[r²SCAN+rVV10] GeWO5 in P21/c, monoclinic: calculated band gap = 1.75 eV
[r²SCAN+rVV10] Rb2AuTaS4 in Fddd, orthorhombic: mean Bader charge (Rb) = 0.85 e, mean Bader charge (Au) = -0.03 e, mean Bader charge (Ta) = 2.00 e, mean Bader charge (S) = -0.92 e
[hybrid DFT (HSE06)] nickel(II) metaphosphate(110) surface in C2/c, monoclinic, half a layer of Ni termination above Ni and O, from the bulk band edges: surface ionization energy = 8.46 eV
[DFT (r2SCAN)] HfMnAu4 in C2/m, monoclinic: lowest optical phonon at the zone centre (negative if imaginary) = 65.48 cm⁻¹
[r²SCAN with HSE06's shift] Ti0.66La0.34O1.83 glass (remark: a learned potential made the glass): calculated Tauc gap = 4.292 eV, refractive index at 633 nm = 2.237
[hybrid DFT (HSE06)] cubic titanium trialuminide, -0.5% uniaxial strain along [110]: lowest optical phonon at the zone centre (negative if imaginary) = 268.4 cm⁻¹
[DFT (r2SCAN)] UCo2Si2 in I4/mmm, (102) surface: surface energy = 2.07 J/m2
[r²SCAN+rVV10] C14H15Cl2NS in P-1, triclinic: elastic constant (C44) = 8.2 GPa, elastic constant (C55) = 5.5 GPa, elastic constant (C66) = 5.3 GPa, elastic constant (C14) = 0.6 GPa, elastic constant (C15) = 0.9 GPa, elastic constant (C16) = -1.6 GPa
[r²SCAN+rVV10] C2H2N4O12 in P21/c, monoclinic: energy above hull = 375 meV/atom, cohesive energy = 4.01 eV/atom, density = 2.10 g/cm³
[DFT (r2SCAN)] thallous dichromate in P-1, triclinic: energy above hull = 0.0 meV/atom, cohesive energy = 4.45 eV/atom, density = 5.62 g/cm³, formation energy with spin-orbit coupling = -1.594 eV/atom; vs observed: density = 5.5 g/cm³
[DFT (r2SCAN)] NbNi6Al in P-6m2: resistivity times mean free path along worst axis = 54.5 ×10⁻¹⁶ Ω m²
[DFT (r2SCAN)] Sr2CuAgAs2(11-24) surface in P-6m2, hexagonal, Sr2CuAgAs2 termination above Sr2CuAgAs2, from the bulk band edges: surface ionization energy = 3.05 eV